DFT results

When In<sub>2</sub>TeS<sub>2</sub> (I4<sub>1</sub>md, no. 109) (evaluated at temperature T = 300 K) is calculated with r²SCAN+rVV10, the median mean free path Λ of thermal energy carriers is 49 nm, the median velocity of the phonons responsible for heat conduction is 1.4 km s⁻¹ and the median relaxation time τ of the heat carriers is 32 ps. When γ-copper pyrovanadate (evaluated at temperature T = 600 K) is calculated with r²SCAN, the median mean free path Λ of thermal energy carriers is 8.9 nm, the median velocity of the phonons responsible for heat conduction is 2.7 km s⁻¹ and the median relaxation time τ of the heat carriers is 2.9 ps. When SiTeS (P2<sub>1</sub>/c, no. 14) (evaluated at temperature T = 600 K) is calculated with r²SCAN+rVV10, the median mean free path Λ of thermal energy carriers is 10 nm, the median velocity of the phonons responsible for heat conduction is 1.7 km s⁻¹ and the median relaxation time τ of the heat carriers is 6.0 ps. We ran r²SCAN on zinc sulfide (P3m1, no. 156) (evaluated at temperature T = 600 K) and found that its median mean free path Λ of thermal energy carriers is 110 nm, its median velocity of the phonons responsible for heat conduction is 2.5 km s⁻¹ and its median relaxation time τ of the heat carriers is 37 ps.